DFT-r2SCAN predicts that TaNb2P3 in P2/m has a volume of the unit cell (Z = 2) of 195.9 Å³. MACE-MPA-0 (machine-learned potential) gives Mg4SiGe3N8 in P1 a volume of the unit cell of 201.0 Å³ and a number of atoms in the cell of 16. PET-OMAD-S (machine-learned potential) gives Ti6BSi2 in P-62m a volume of the unit cell (Z = 1) of 128.5 Å³. DFT-r2SCAN predicts that Zn2As2O7 in C2/m has a volume of the unit cell (22 atoms) of 262.7 Å³. DFT-r2SCAN gives IrLa₂B₁₀ in Pbam a volume of the unit cell (Z = 2) of 283.4 Å³. PET-OMAD-S+D3(BJ) (machine-learned potential) predicts that PbSi₅C₆ in Cm has a volume of the unit cell of 270.2 Å³ and a number of atoms in the cell of 24. PET-OMat-S (machine-learned potential) predicts that Nb₅Ta in P-3m1 has a volume of the unit cell (6 atoms) of 109.8 Å³. MACE-MPA-0 (machine-learned potential) gives TaNb2VO10 in P-4 (remark: doubtful) a volume of the unit cell of 205.3 Å³, a number of formula units Z of 1 and a volume per atom of 14.66 Å³. PET-OMat-S (machine-learned potential) predicts that In4AlGaP4As2 in C222 has a volume of the unit cell (Z = 2) of 609.3 Å³. DFT-r2SCAN gives Ba2AlTaO6 in Fm-3m a volume of the unit cell of 507.2 Å³ and a number of atoms in the cell of 40. DFT-PBE predicts that Hg₂CdTe₃ in C2 has a volume of the unit cell of 410.5 Å³, a number of atoms in the cell of 12 and a volume per atom of 34.20 Å³. PW91 gives In₃AlAs₃Bi in Amm2 a volume of the unit cell of 491.5 Å³ and a number of formula units Z of 2. DFT (LDA) predicts that V₄Rh₃ScO₁₆ in C2/m has a volume of the unit cell of 562.1 Å³, a number of formula units Z of 2 and a volume per atom of 11.71 Å³. MACE-MPA-0 (machine-learned potential) gives NiLa₂O₄ in I4/mmm a volume of the unit cell (Z = 2) of 209.4 Å³. PET-OMAD-S (machine-learned potential) predicts that Ru₃LaSiGe in P6₃/mmc has a volume of the unit cell (12 atoms) of 201.1 Å³. r2SCAN+D4 predicts that ZnSbAs in Pna2₁ has a volume of the unit cell of 322.0 Å³ and a number of atoms in the cell of 12. HSEsol gives LuGeCl7 in P-3 a volume of the unit cell (18 atoms) of 631.8 Å³. r2SCAN+U gives lithium manganese oxide (LiMn₂O₄) in P4₁ a volume of the unit cell (Z = 4) of 282.0 Å³. DFT-PBEsol predicts that ordered Al₀.₅Ga₁.₅O₃ in Pm has a volume of the unit cell of 100.4 Å³ and a number of atoms in the cell of 10. DFT-r2SCAN gives MnBa₃Sb₂O₆ in P-3m1 a volume of the unit cell (12 atoms) of 209.0 Å³. DFT-PBEsol gives Ba4O3F2 in C2/m a volume of the unit cell (18 atoms) of 410.1 Å³ and a volume per atom of 22.78 Å³. DFT-PBEsol gives ZrTaNb2N4 in P4/mmm a volume of the unit cell (8 atoms) of 86.43 Å³ and a volume per atom of 10.80 Å³. DFT-r2SCAN gives Zr5CdP4 in P-3m1 a volume of the unit cell (Z = 1) of 196.5 Å³. DFT-r2SCAN gives Ir₃La₄ in I-43d a volume of the unit cell of 725.8 Å³, a number of atoms in the cell of 28 and a volume per atom of 25.92 Å³.